Within r2SCAN meta-GGA, Y2TiPt4Si3 in P-4m2 is found to have a 3p orbital population per Si atom (occupied states) of 3.0 and an occupied Si 3p band center relative to the Fermi level of -4.01 eV.
Within r2SCAN+rVV10, Rb2AgPbCl6 in P21/c is found to have a 6p orbital population per Pb atom (occupied states) of 1.4, a 3p orbital population per Cl atom (occupied states) of 5.6 and an occupied Cl 3p band center relative to the Fermi level of -2.58 eV.
K2NaAlF6 in Fm-3m was studied in r2SCAN meta-GGA, where its 3p orbital population per K atom (occupied states) equals 6.0, its VBM-referenced center of mass of the occupied K 3p partial DOS equals -9.42 eV, its 3p orbital population per Al atom (occupied states) equals 0.5, its VBM-referenced center of mass of the occupied Al 3p partial DOS equals -2.68 eV, its 2p orbital population per F atom (occupied states) equals 5.8 and its VBM-referenced center of mass of the occupied F 2p partial DOS equals -1.32 eV.
PbLaPaO2 in I4mm was studied in r2SCAN meta-GGA, where its 2p orbital population per O atom (occupied states) equals 4.6 and its occupied O 2p band center relative to the Fermi level equals -5.91 eV.